At the HSE06 hybrid DFT level, InIrCl6 in C2 shows a calculated electronic band gap of a single layer of 4.06 eV. According to r2SCAN+rVV10 with HSE06 band edges, Ti_Cu in CuTiPSe5 in P-1 (Wyck. 2i, x/a = 0.04, y/b = 0.35, z/c = 0.37) (remark: further charges may be stable) has an E(2+/+) - E_VBM of 0.01 eV and an E_CBM - E(2+/+) of 0.93 eV.